Calculated properties

* ErPm3Tl4S8 (R-3m): r2SCAN+rVV10 (remark: 4f levels left out) energy above hull 4 meV/atom, density 6.51 g/cm³, formation energy with spin-orbit coupling -1.667 eV/atom
* G-phase Fe16Ta6Si7 (Fm-3m), (100) face, top layer Ta4Si3, then 4 Fe: DFT-r2SCAN work function 4.2 eV
* C6H12PN3 (R3m): r2SCAN+rVV10 mean Bader basin volume (C) 7.8 Å³, mean Bader basin volume (H) 6.1 Å³, mean Bader basin volume (P) 20.9 Å³, mean Bader basin volume (N) 10.6 Å³
* BN (F-43m), O on N's site next to O on N's site: DFT-HSE06 metastable transition level above valence band (+2/+1) 4.76 eV, metastable transition level below conduction band (+2/+1) 1.04 eV, metastable transition level above valence band (+1/0) 3.27 eV, metastable transition level below conduction band (+1/0) 2.53 eV
* wurtzite AlAs (P63mc), p-type conduction: HSE06 + SOC Seebeck coefficient at 600 K (doping 1e+18 per cm³) 566 μV/K, Seebeck coefficient at 600 K (doping 1e+19 per cm³) 371 μV/K, Seebeck coefficient at 600 K (doping 1e+20 per cm³) 195 μV/K, Seebeck coefficient at 600 K (doping 1e+21 per cm³) 76 μV/K
* RhRuTa2 (C2/m): DFT-r2SCAN states at the Fermi level per eV per atom of its element (Ta 5d) 0.56, states at the Fermi level per eV per atom of its element (Ru 4d) 0.31, states at the Fermi level per eV per atom of its element (Rh 4d) 0.42
* Pt2RuNbTa2 (Pmma): DFT-r2SCAN electrons per atom (filled shells, Ta 5d) 3.9, band centre from the Fermi level (filled shells, Ta 5d) -2.78 eV, electrons per atom (filled shells, Nb 4d) 4.2, band centre from the Fermi level (filled shells, Nb 4d) -2.43 eV, electrons per atom (filled shells, Ru 4d) 7.3, band centre from the Fermi level (filled shells, Ru 4d) -2.63 eV
* InCuSeS (I212121), (101) face: DFT-r2SCAN surface energy 0.5 J/m²
* PdSc3S (Cmcm): DFT-r2SCAN permittivity at 633 nm (ε1) -3.2, permittivity at 633 nm (ε2) 11
* FeMo2O8(O2) (P-1): r2SCAN+rVV10 mean phonon frequency 386 cm-1, Debye temperature of the mean phonon frequency 740 K, widest phonon gap 541 cm-1, zero point energy 71.7 meV/atom, isochoric specific heat at 298 K 0.595 J/(g K)
* ZnCd2MgTe4 (I-4), vacancy on the Te sublattice: r2SCAN+rVV10 with HSE06 band edges transition level above valence band (+2/0) 0.83 eV, transition level below conduction band (+2/0) 1.31 eV, transition level above valence band (0/-2) 1.93 eV, transition level below conduction band (0/-2) 0.22 eV
* BaC2S2O6F6 (C2/c): r2SCAN+rVV10 shifted to the HSE06 gap refractive index at 589 nm (at 6° from a) 1.52, refractive index at 589 nm (along b) 1.56, refractive index at 589 nm (nearly perpendicular to the ab plane) 1.57
* GeS2 (I-42d), Ge self-interstitial: r2SCAN with HSE06 band edges emission width at 300 K (hole capture at charge -2) 0.41 eV
* InAgMg14 (P4/mmm): DFT-r2SCAN field gradient Vzz (Ag) 1.95 ×10²¹ V/m², field gradient's asymmetry (Ag) 0.00, field gradient Vzz (In) 2.78 ×10²¹ V/m², field gradient's asymmetry (In) 0.00, quadrupole coupling size (In) 52.0 MHz, highest NQR line (In) 8.66 MHz
* Sc4MgRh5 (P4/mmm), (101) surface, ending in ScRh over ScRh and MgRh: DFT-r2SCAN surface energy 2.2 J/m²
* FrK3I4 (P2/c): r2SCAN+rVV10 energy of formation -1.7 eV per atom
* Tl2MnF6 (Fm-3m): r2SCAN+U bulk over shear modulus 3.68, longitudinal sound speed 2.30 km/s, transverse sound speed 1.03 km/s, mean sound speed 1.16 km/s, Debye temperature 134 K, minimum lattice thermal conductivity 0.37 W/(m K)
* LaScGe (I4/mmm): DFT-r2SCAN site moments (La) 0.26 μB, site moments (Sc) 0.23 μB, site moments (Ge) -0.05 μB
* Bi4SrSi3O13 (P63): DFT-r2SCAN volume 14 Å³ per atom
* BeCl2·4H2O (P21/c): r2SCAN+rVV10 hole mass (along c) 3.8 m_e, hole mass (along b) 15 m_e
* RuTh2Se (R-3m): r2SCAN+rVV10 nearest neighbours (Th–Ru) 2.82 Å, nearest neighbours (Th–Se) 3.16 Å
* GaIn4Mg10Na5Te20 (I-4): derived from HSE06, and from the study of doping limits (r2SCAN+rVV10, against HSE06's band edges) span between the two doping limits 0.59 eV
* Bi2Mg2Ca (P-3m1), Fe dopant on a Mg site, growth conditions giving the lowest defect formation energy: r2SCAN+rVV10 with HSE06 band edges formation energy with Fermi level at valence band top (charge +1) 1.35 eV, formation energy with Fermi level at valence band top (charge 0) 1.35 eV, formation energy with Fermi level at valence band top (charge -1) 1.94 eV
* Au3V (Pm-3m): DFT-HSE06 calculated band gap 0.0 eV